Crystal; Space group; Theory; Result
tetragonal MoCr2PtN; #123; DFT-r2SCAN; "largest spin moment within a sphere 2.19 μB; mean spin splitting in the top 1 eV of filled states 0.205 eV; mean spin splitting in the bottom 1 eV of empty states 0.23 eV; largest spin polarisation of a current 10 %; best other order less best altermagnet 46 meV per magnetic atom"
monoclinic MnPd8In2; #12; DFT-r2SCAN; largest spin moment within a sphere 4.23 μB